AgBr4Sc (P2/m, No. 10), 2D sheet, 2 ML by MACE-MPA-0+D3(BJ) (machine-learned potential) => cleavage energy 0.2 J m⁻²
LiOH (lithium hydroxide) (P4/nmm, No. 129), 2D sheet, 2 ML by PBE+D3(BJ) => cleavage energy 0.5 J m⁻²
PbF4 (I4/mmm), sheet, 2 layers by r2SCAN+D3(BJ) => cleavage energy 0.4 J m⁻²
ordered Hf0.5Zr0.5S2 (C2/m, No. 12), 2D sheet, 2 ML by MACE-MPA-0+D3(BJ) (machine-learned potential) => cleavage energy 0.4 J m⁻²
ordered W0.5Mo0.5Te2 (Pmn21, No. 31), 2D sheet, 1-layer-thick film by PBE+D3(BJ) => cleavage energy 0.6 J m⁻²
CuHf2LiSe5 (Cmcm, No. 63), 2D sheet, 2 ML by MACE-MPA-0+D3(BJ) (machine-learned potential) => cleavage energy 0.7 J m⁻²